## InGa4P2As3 in Imm2
HSE06 results
d_max from Ga to its first coordination shell: 2.457 Å

## Sc-Ir-Ga compound ScIrGa2 in Cmcm, uniaxially strained by -3% along [010]
r2SCAN results
d_max from Ga to its first coordination shell: 3.209 Å
mean lateral strain ε_lat: 1.192 %